r2SCAN+rVV10 run on LaRh(010) (Cmcm)/TaN(100) (Fm-3m) finished: work of separation = 1.48 J/m², shortest distance across = 2.06 Å, contact potential = -0.38 eV
r2SCAN+rVV10 run on AgGaTe2(101) (I-42d)/MoTe2(0001) (P63/mmc) finished: work of separation = 0.227 J/m², shortest distance across = 3.54 Å, interface dipole = 0.0952 eV
r2SCAN+rVV10 run on HgF2(111) (Fm-3m)/MoSe2(0001) (P63/mmc) finished: work of separation = 0.408 J/m², shortest distance across = 2.85 Å, interface dipole = 1.30 eV
r2SCAN+rVV10 run on Pm-3m Cu3Au(111) on Im-3m W(111), fit 3 finished: work of separation = 3.68 J/m², shortest distance across = 2.47 Å, contact potential = 0.811 eV
r2SCAN+rVV10 run on Ca2AsI(10-14) (R-3m)/Ba3P4(100) (Fdd2) finished: work of separation = 0.667 J/m²
r2SCAN+rVV10 run on Hf(0001) (P63/mmc)/CdZnTe2(100) (P-4m2) [zincblende (110)] (remark: this method failed a lab check: work of separation) finished: work of separation = 1.95 J/m²
r2SCAN+rVV10 run on Pnma GeS(100) on Pm-3m TlBr(110) finished: work of separation = 0.37 J/m², shortest distance across = 3.35 Å, interface dipole = -0.16 eV
r2SCAN+rVV10 run on film of Zn(0001) on MgSiN2(100) (β-NaFeO2 structure) (remark: this method failed its lab check) finished: work of separation = 1.40 J/m², contact angle = 0 degrees
r2SCAN+rVV10 run on ZnSiAs2(110) (I-42d)/Si3Ge(112) (P-4m2) [diamond structure (110)] finished: work of separation = 2.45 J/m², shortest distance across = 2.34 Å, interface dipole = -0.22 eV
r2SCAN+rVV10 run on Pnma GdGaO3(100) on Ia-3 Gd2O3(110) finished: work of separation = 1.76 J/m², shortest distance across = 2.22 Å, interface dipole = 1.25 eV
r2SCAN+rVV10 run on film of Cu3Au(111) on Al-ended Nb2AlC(0001) (211 MAX structure) finished: work of separation = 3.36 J/m², work of adhesion (at most twice the metal's surface energy) = 3.26 J/m², contact angle = 0 degrees, spacing = 2.14 Å
r2SCAN+rVV10 run on InGaSb2(100) (P-4m2) [zincblende (110)]/BaF2(110) (Fm-3m) finished: work of separation = 0.499 J/m², shortest distance across = 1.95 Å, interface dipole = 2.59 eV
r2SCAN+rVV10 run on Ca2Ta2O7(100) (Fd-3m)/ZnAs(100) (Pbca) finished: work of separation = 0.869 J/m², shortest distance across = 2.01 Å, interface dipole = -0.0373 eV
r2SCAN+rVV10 run on Ta2AlC(0001) (P63/mmc)/Ti2GaC(0001) (P63/mmc) finished: work of separation = 5.61 J/m², shortest distance across = 2.95 Å, contact potential = 0.32 eV
r2SCAN+rVV10 run on NbN(100) (Fm-3m)/TaN(100) (Fm-3m) finished: work of separation = 3.50 J/m², shortest distance across = 2.20 Å, contact potential = 0.133 eV
r2SCAN+rVV10 run on WS2(0001) (P63/mmc)/CaMg2Bi2(0001) (P-3m1) finished: work of separation = 0.39 J/m², shortest distance across = 2.78 Å
r2SCAN+rVV10 run on WSi2(101) (I4/mmm)/TiSi2(010) (Fddd) finished: work of separation = 2.78 J/m², shortest distance across = 2.28 Å, contact potential = 0.797 eV
r2SCAN+rVV10 run on NaYS2(10-14) (R-3m)/SiGe(110) (F-43m) finished: work of separation = 0.687 J/m², shortest distance across = 2.32 Å, interface dipole = -1.91 eV
r2SCAN+rVV10 run on CaO2H2(0001) (P-3m1)/CdTe(111)A (F-43m), coincidence cell 2 finished: work of separation = 0.322 J/m², shortest distance across = 2.36 Å, interface dipole = -1.57 eV
r2SCAN+rVV10 run on KI(100) (Fm-3m)/HfO2(001) (Pbca) finished: work of separation = 0.483 J/m², shortest distance across = 2.67 Å, interface dipole = -1.34 eV
r2SCAN+rVV10 run on R-3m TlSbTe2(11-20) on P42/mnm SnO2(100) finished: work of separation = 0.892 J/m², shortest distance across = 2.07 Å, interface dipole = -1.52 eV
r2SCAN+rVV10 run on Im-3m W(110) on Imm2 Cu2GeTe3(010) finished: work of separation = 2.25 J/m², shortest distance across = 2.59 Å, contact potential = 0.200 eV
r2SCAN+rVV10 run on TiTc(110) (Pm-3m)/MgPSe3(0001) (R-3) (remark: this method failed a lab check: work of separation) finished: work of separation = 2.77 J/m²
r2SCAN+rVV10 run on CuAlTe2(110) (I-42d)/Na2Te(111) (Fm-3m) finished: work of separation = 0.329 J/m², shortest distance across = 2.70 Å, interface dipole = 1.60 eV
r2SCAN+rVV10 run on PrHg(110) (Pm-3m)/CdSe(110) (F-43m) (remark: this method failed a lab check: work of separation) finished: work of separation = 1.45 J/m²
r2SCAN+rVV10 run on film of Ag(001) on V-ended V3Si(001) (A15 structure) finished: work of separation = 2.56 J/m², work of adhesion (at most twice the metal's surface energy) = 2.56 J/m², contact angle = 12 degrees, spacing = 1.39 Å
r2SCAN+rVV10 run on film of CuAu(101) on NiGe(111) (MnP structure) finished: work of separation = 2.36 J/m², work of adhesion (at most twice the metal's surface energy) = 2.36 J/m², spacing = 1.90 Å
r2SCAN+rVV10 run on PbF2(111) (Fm-3m)/Rb2Se(111) (Fm-3m) finished: work of separation = 0.298 J/m², shortest distance across = 2.70 Å, interface dipole = 1.65 eV
r2SCAN+rVV10 run on YSi(010) (Cmcm)/NaCl(110) (Fm-3m), coincidence cell 3 (remark: this method failed a lab check: work of separation) finished: work of separation = 0.580 J/m²
r2SCAN+rVV10 run on P6/mmm VB2(10-12) on P3121 Te(10-10) (remark: this method failed a lab check: work of separation) finished: work of separation = 2.41 J/m²
r2SCAN+rVV10 run on LaRh(010) (Cmcm)/NiAs(10-10) (P63/mmc) finished: work of separation = 2.23 J/m², shortest distance across = 2.40 Å, contact potential = -2.28 eV
r2SCAN+rVV10 run on P4/nmm LaOCl(001) on P4/nmm NdOCl(001) finished: work of separation = 0.748 J/m², shortest distance across = 3.15 Å, interface dipole = -0.203 eV